Simulation summary

Task: estimate the r2SCAN+D3(BJ)-ATM result for HfTiO4 [C2/m].
Answer: unit cell volume (24 atoms) 305.3 Å³ and volume per atom 12.72 Å³

Q: What does DFT (PBE) give for Ge1 O4 Si1 [Pmma, #51]?
A: The cell volume is 230.3 Å³ and the number of formula units Z is 2.

Task: estimate the revPBE+D3 result for Rb2ZrF6 (rubidium hexafluorozirconate) [P-3m1, #164].
Answer: unit cell volume (9 atoms) 168.1 Å³

Q: What does MS1 give for As1 In6 N2 P1 Sb2 [Cm, #8]?
A: The conventional cell volume is 610.4 Å³ and the number of formula units Z is 2.

Q: What does DFT (PBEsol) give for Bi1 Cs1 In1 K1 [R3m, #160]?
A: The volume of the conventional unit cell (hexagonal axes, Z = 3) is 509.7 Å³.

Task: estimate the SevenNet-0 (machine-learned potential) result for C4 Ge2 Pb1 Si5 [P3m1, #156].
Answer: cell volume V 181.9 Å³ and number of atoms in the cell 12

Task: estimate the DFT (r2SCAN) result for Sr4MgZn2 [R-3m].
Answer: cell volume V (hexagonal axes, 21 atoms) 747.0 Å³

Task: estimate the DFT (PBE) result for BaCu [P63/mmc].
Answer: cell volume V 289.0 Å³, number of atoms in the cell 8 and volume per atom 36.13 Å³

Q: What does DFT (PBEsol) give for Cs2SnI6 [Fm-3m]?
A: The unit-cell volume is 1542 Å³ and the number of formula units Z is 4.

Task: estimate the DFT (PBEsol) result for SrGeN2 [I-42d].
Answer: unit cell volume 227.1 Å³ and number of formula units Z 4

Task: estimate the PET-OMat-S (machine-learned potential) result for hexagonal close-packed yttrium.
Answer: volume of the conventional unit cell 65.71 Å³ and number of atoms in the cell 2

Q: What does r2SCAN+rVV10 give for Br2 Pt1 S1 [P21/m, #11]?
A: The unit cell volume (Z = 2) is 198.4 Å³.

Q: What does r2SCAN+SOC give for Hg2 La3 [I4/mmm, #139]?
A: The volume of the unit cell (Z = 2) is 304.2 Å³ and the volume per atom is 30.42 Å³.

Task: estimate the r2SCANh result for NdWBO6 [P21].
Answer: unit cell volume (18 atoms) 221.2 Å³ and volume per atom 12.29 Å³

Task: estimate the DFT (PBEsol) result for PdAg3Au3In5 [P3m1].
Answer: unit cell volume 253.3 Å³ and number of formula units Z 1

Task: estimate the r2SCAN+rVV10 result for B1 Cu1 Ti1 [P-3m1, #164].
Answer: cell volume V 68.64 Å³ and number of atoms in the cell 6

Task: estimate the r2SCAN+rVV10 result for ordered W0.5Mo0.5S2 [Cmm2, #35].
Answer: unit cell volume 220.5 Å³ and number of atoms in the cell 12

Task: estimate the r2SCAN+U result for La10 O21 Zn6 [P21, #4].
Answer: conventional cell volume (Z = 2) 1063 Å³ and volume per atom 14.36 Å³

Task: estimate the hybrid DFT (HSE06) result for As1 Ce1 O1 Ru1 [P4/nmm, #129] (remark: doubtful).
Answer: unit cell volume (Z = 2) 140.7 Å³

Task: estimate the r2SCAN+rVV10 result for CdIn2GeN4 [I-42m].
Answer: unit cell volume (16 atoms) 227.0 Å³

Task: estimate the r2SCAN+rVV10 result for Bi3 In1 O6 [R-3, #148].
Answer: unit-cell volume (hexagonal axes) 974.4 Å³ and number of formula units Z 6

Q: What does DFT (PBEsol) give for Sr2TiPbO6 [P4/mmm]?
A: The unit cell volume is 134.1 Å³ and the number of formula units Z is 1.

Q: What does DFT (r2SCAN) give for Y6C3S [P21/m]?
A: The unit cell volume (20 atoms) is 424.4 Å³.

Q: What does DFT (LDA) give for Ag6 As1 O8 Sb1 [P23, #195]?
A: The unit-cell volume (Z = 1) is 224.5 Å³.